Calculations on Zn2STe (P3m1) (-1.5% uniaxial strain along [0001]) with PET-OMat-S (machine-learned potential) yield a strain energy E_s of 1.636 meV/atom and a stress along the uniaxial loading direction (positive for tension) of -1.389 GPa. With r2SCAN+U, we obtain for rhombohedral Ni₂BiTbO₆ (R3, No. 146) (remark: 4f levels left out) a distance to the convex hull of 34 meV/atom, a calculated density of 8.05 g cm⁻³, a μ_net without 4f moments of 0.00 μB per formula unit and a formation energy E_f calculated with spin–orbit coupling (SOC) of -1.810 eV atom⁻¹. With DFT-r2SCAN, we obtain for NbRh2Cu (P4/mmm) a ΔE_f of -0.42 eV atom⁻¹. With DFT-r2SCAN, we obtain for Zr2Ni3 (Cmce) an Im ε_inter at ħω = 0.5 eV of 78, an Im ε_inter at ħω = 0.75 eV of 54, an Im ε_inter at ħω = 1 eV of 49, an Im ε_inter at ħω = 1.25 eV of 42, an Im ε_inter at ħω = 1.5 eV of 37 and an Im ε_inter at ħω = 2 eV of 29. With PET-OMAD-S (machine-learned potential), we obtain for InGa5BP7 (R3m) (on the lattice of InGa5BAs7) a min. optical phonon freq. at Γ (imag. as negative) of 40.04 1/cm. With DFT-r2SCAN, we obtain for monoclinic Cu₂PtY₈ (C2/m, No. 12) a density of states at the Fermi level with spin-orbit coupling of 0.73 per eV per atom and a cohesive energy including spin-orbit coupling of 4.46 eV atom⁻¹. With DFT-HSE06, we obtain for monoclinic Pr₂NF₃ (C2/m, No. 12) (remark: 4f levels left out) a theoretical min. direct gap of 4.20 eV. Calculations on Mg on Cu's site in AgCuCdSiSe4 (I-4) with DFT-HSE06 yield a transition level ε(1+/0) measured from the VBM of 1.36 eV and a transition level ε(1+/0) measured down from the CBM of 0.01 eV. Calculations on orthorhombic Ga₄PdY (Cmcm, No. 63) with DFT-r2SCAN yield a ratio of absorption cross-section to particle volume for a small sphere suspended in water at wavelengths of 400 to 700 nm of 12 μm²/μm³ and a ratio of absorption cross-section to particle volume for a small sphere suspended in water at wavelengths of 700 to 1350 nm of 3.7 μm²/μm³. With DFT-r2SCAN, we obtain for tetragonal Ir₅CoSc₂B₂ (P4/mbm, No. 127) a density of states at the Fermi level with spin-orbit coupling of 0.40 per eV per atom and a cohesive energy including spin-orbit coupling of 6.43 eV atom⁻¹. Calculations on tetragonal InAcLi₂O₄ (I4̄2m, No. 121) with DFT-r2SCAN yield a V/N of 13.2 Å³/atom. With DFT-r2SCAN, we obtain for tetragonal MnLa₂BaS₅ (I4/mcm, No. 140) a u_rms of S along c at 298 K of 0.107 angstrom and a u_rms,⊥c(S, 298 K) of 0.109 angstrom.